DFT results

## (110)-oriented perovskite YGaO₃ surface (Pnma), O-terminated, with half a plane of O and Y beneath, from the bulk band edges
r2SCAN results
surface electron affinity (EA): 2.52 eV

## La₂NiO₄ (lanthanum nickel oxide) (P4₂/ncm), (112) face, O-terminated, with half a plane of O, 2 Ni, 2 O and LaO beneath, from the bulk band edges
r2SCAN+U results
surface electron affinity (EA): 1.92 eV

## ScTaO4 (Pmn21), (010) surface, 12.6 Å film
PBEsol results
surface electron affinity (EA): 3.10 eV

## (101̄1)-oriented Cs₃(B₁₂H₁₂)Br surface (R3̄m), terminated by half a plane of Cs₂Br, with H beneath, from the bulk band edges
r2SCAN results
surface electron affinity (EA): 0.24 eV

## AgZnScF₆ (silver zinc scandium fluoride) (P3̄1c), (101̄0) face, terminated by half a plane of Ag₂F₄, with ZnSc beneath, from the bulk band edges
r2SCAN results
surface electron affinity (EA): 3.50 eV

## Cs₂RbScF₆ (cesium rubidium scandium fluoride) (Fm3̄m), (110) face, film thickness 6.6 Å
HSE06 results
surface electron affinity (EA): 1.21 eV

## Ba4FeTaO8 (Cmmm), (010) surface, ending in Ba2O2 over FeTaO4, from the bulk band edges
HSE06 results
surface electron affinity (EA): 0.62 eV

## SrAuAs (strontium gold arsenide) (I4₁md), (110) face, film thickness 7.7 Å
r2SCAN results
surface electron affinity (EA): 3.38 eV

## AlCrSe₃ (aluminum chromium selenide) (Cmc2₁), (010) face, Se-terminated, with Se and Al beneath, from the bulk band edges
r2SCAN+rVV10 results
surface electron affinity (EA): 5.18 eV

## SnHgSe2, sheet
r2SCAN+rVV10 results
remark: doubtful
electron affinity (EA): 4.36 eV

## rhodonite (MnSiO₃) (P1̄), (011̄) face, terminated by half a plane of O, with Mn (out of MnO), O (out of MnO), half a plane of O and Si beneath, from the bulk band edges
r2SCAN+U results
surface electron affinity (EA): 3.04 eV

## Ta9VO25 (I-4), (100) surface, ending in half a plane of O over TaO2, from the bulk band edges
HSE06 results
surface electron affinity (EA): 4.36 eV

## Ca4PdO6 (R-3c), (10-11) surface, ending in O over 2 Ca, from the bulk band edges
r2SCAN results
surface electron affinity (EA): 1.82 eV

## GaO (gallium oxide) (P4₁2₁2), (110) face, O-terminated, with GaO beneath, from the bulk band edges
r2SCAN results
surface electron affinity (EA): 2.02 eV

## (110)-oriented Pb₂Sn₂S₃Se surface (P4mm), film thickness 14.7 Å
PBEsol results
surface electron affinity (EA): 3.69 eV

## LiMgBN2 (I-4m2), (100) surface, 7.6 Å film
PBEsol results
surface electron affinity (EA): 2.32 eV

## (010)-oriented AgBSe₂ surface (C2/c), terminated by 2 Se, with Ag beneath, from the bulk band edges
r2SCAN+rVV10 results
surface electron affinity (EA): 3.95 eV

## AuScO₂ (gold scandium oxide) (R3̄m), (011̄5) face, terminated by half a plane of Au, with O beneath, from the bulk band edges
r2SCAN results
surface electron affinity (EA): 2.59 eV

## (112̄0)-oriented Al₂AsSb surface (P3m1), film thickness 8.3 Å
vdW-DF3-opt1 results
surface electron affinity (EA): 3.93 eV

## Ag2Al2Te3S (C2), (110) surface, ending in Ag over Te, from the bulk band edges
HSE06 results
surface electron affinity (EA): 3.54 eV

## (110)-oriented tetragonal BaTiO₃ surface, terminated by half a plane of O, with BaTiO beneath, from the bulk band edges
r2SCAN results
surface electron affinity (EA): 3.79 eV
experiment: BaTiO3 (P4mm): surface electron affinity 3.82 eV

## SrAu₂SnS₄ (strontium gold tin sulfide) (I222), (010) face, film thickness 19.0 Å
PBEsol results
surface electron affinity (EA): 4.27 eV

## (110)-oriented Ni(BF₄)F surface (C2/c), F-terminated, with B, F and F beneath, from the bulk band edges
HSE06 results
surface electron affinity (EA): 4.60 eV

## SnS (tin sulfide) (P2₁2₁2₁), (001) face, film thickness 8.3 Å
WC results
surface electron affinity (EA): 3.78 eV
experiment: SnS (Pnma): surface electron affinity 3.65 eV (single crystal, 300 K, XPS and IPES)